Calculated properties

cesium zinc plutonium selenide CsZnPuSe3 [#63]
functional: r²SCAN+rVV10
other spins edge below the valence band top: 1.29 eV
other spins edge above the conduction band bottom: 1.04 eV

Rb3CeY2S6 [C2/m]
functional: r²SCAN+rVV10
other spins edge below the valence band top: 1.97 eV
other spins edge above the conduction band bottom: 0.06 eV